| crystal | space group | method | result |
|---|---|---|---|
| PdTe<sub>2</sub> (palladium ditelluride) | Cmce, No. 64 | HSE06 hybrid DFT | computed monolayer band gap 0.43 eV |
| NbS2I2 | C2/m | r2SCAN+rVV10 | computed monolayer band gap 1.72 eV; computed minimum vertical band gap of the free-standing layer 1.81 eV; computed monolayer bandgap with SOC 1.70 eV |